Computed values

Formula & Symmetry & Case & Theory & Result \\
\hline
Pd₃Nb₂O₈ & P1̄ & - & GGA-PBEsol & lowest q = 0 optical phonon frequency ν_opt (minus sign if imaginary) 99.44 cm^-1 \\
ZrAuGa & P63mc & - & HSE & lowest q = 0 optical phonon frequency ν_opt (minus sign if imaginary) 82.87 cm^-1 \\
Ti₄C₂SnP & P6̄m2 & - & PET-OMAD-S (machine-learned potential) & lowest q = 0 optical phonon frequency ν_opt (minus sign if imaginary) 85.24 cm^-1 \\
CdMgS₂ & Pmn2₁ & - & r²SCAN+D3(BJ)-ATM & lowest q = 0 optical phonon frequency ν_opt (minus sign if imaginary) 49.29 cm^-1; orientationally averaged electronic relative permittivity ε_r,∞ 4.516; orientationally averaged refractive index in the long-wavelength limit 2.125 \\
SrSn₄Se₂S₃ & Immm & - & GGA-PBEsol & lowest q = 0 optical phonon frequency ν_opt (minus sign if imaginary) -75.76 cm^-1 \\
Hg₅SSe₂Te₂ & R3m & - & r²SCAN & lowest q = 0 optical phonon frequency ν_opt (minus sign if imaginary) 13.84 cm^-1 \\
RbMgRhH₆ & F4̄3m & - & MACE-MPA-0 (machine-learned potential) & lowest q = 0 optical phonon frequency ν_opt (minus sign if imaginary) -340.8 cm^-1 \\
InGaO₃ & Cmc2₁ & uniaxial [100] strain of -0.75% & r²SCAN+D3(BJ) & lowest q = 0 optical phonon frequency ν_opt (minus sign if imaginary) 71.45 cm^-1 \\